First-principles data

formula, symmetry, method, result
Y3ScSb2, Immm, r2SCAN+rVV10, average QTAIM atomic volume of Y 19.6 Å³; average QTAIM atomic volume of Sc 18.5 Å³; average QTAIM atomic volume of Sb 41.9 Å³
strontium palladium bismuth arsenide Sr2Pd4BiAs3, "P-4m2, #115", r2SCAN, reflectance trough wavelength 440 nm; R at the reflectance dip 23 %